Calculated properties

cubic Ti3MnZn2N in Fd-3m by DFT-PBEsol → unit cell volume 1431 Å³, number of atoms in the cell 112, volume per atom 12.78 Å³
Ba2CuO3 in Immm by DFT-r2SCAN → unit cell volume (12 atoms) 204.2 Å³, volume per atom 17.02 Å³
orthorhombic HfZr2Co3Zn3In3 in Imm2 by HSEsol → volume of the unit cell (24 atoms) 373.0 Å³, volume per atom 15.54 Å³
hexagonal Ru2Ir in P-6m2 by DFT-PBEsol → conventional cell volume 81.37 Å³, number of atoms in the cell 6
trigonal Mg2CdO3 in P-3m1 by DFT-r2SCAN → unit-cell volume 63.00 Å³, number of formula units Z 1
Pd3Ag2Al in Cmmm by DFT-r2SCAN → cell volume V (24 atoms) 369.6 Å³
monoclinic C4H7CuNO5 in P21/c by r2SCAN+rVV10 → volume of the conventional unit cell 648.0 Å³, number of atoms in the cell 72
orthorhombic Nb2ZnN in Cmcm by DFT-r2SCAN → conventional cell volume 217.3 Å³, number of formula units Z 4
hexagonal Zr3Rh2PtAl3 in P-62m by DFT-r2SCAN → unit cell volume 156.3 Å³, number of formula units Z 1, volume per atom 17.37 Å³
orthorhombic LiCaZn4Ga2Al2 in C222 by DFT-r2SCAN → cell volume 363.8 Å³, number of atoms in the cell 20
Sr4O2(SO4)S in P1 by DFT-r2SCAN → cell volume (Z = 6) 1259 Å³
monoclinic europium oxysulfate (Eu2O2(SO4)) in C2/c by RPBE → cell volume V 483.5 Å³, number of formula units Z 4